Calculated properties

With DFT (PBEsol), we obtain for BaO3Si (Pm-3m) (at the lattice parameters of SrSiO3) (remark: doubtful) a hole mass (harmonic mean over directions) of 0.664 m_e. With EV93, we obtain for O9Pb3Sc4 (R-3) a hole mass (harmonic mean over directions) of 1.501 m_e.